Simulation summary

1. tetragonal BeZnS2 (P-4m2, #115): DFT (PBEsol) incompressibility 88 GPa
2. hexagonal Ti5Si3O (P63/mcm, #193): r2SCAN meta-GGA incompressibility 173 GPa
3. YInN2 (P-4m2): DFT (PBEsol) incompressibility 123 GPa
4. tetragonal SrPd2Ge2 (I4/mmm, #139): DFT (PBEsol) incompressibility 86 GPa
5. tetragonal AlAsO4 (I41md, #109): r2SCAN+rVV10 incompressibility 239 GPa [experimental value: AlAsO4 (trigonal, P3121): bulk modulus = 36 GPa]
6. CaO: DFT (PBE) incompressibility 106 GPa [experimental value: bulk modulus = 114.7 GPa (lime, single crystal, 298 K, adiabatic)]
7. Cs2PbF6 (Fm-3m): r2SCAN meta-GGA incompressibility 14 GPa
8. monoclinic Na3Cr3Ti2O10 (Cm, #8): r2SCAN meta-GGA incompressibility 95 GPa
9. tetragonal GaAl2BN4 (I-42m, #121), (100) biaxial strain, ε = +1.6%: DFT (PBEsol) incompressibility 216 GPa
10. Sn3SiO8 (R-3): DFT (PBEsol) incompressibility 234 GPa
11. rhombohedral La4Pt2Cd2As5 (R-3m, #166): r2SCAN meta-GGA incompressibility 83 GPa
12. TaWNbRu (F-43m): r2SCAN meta-GGA incompressibility 257 GPa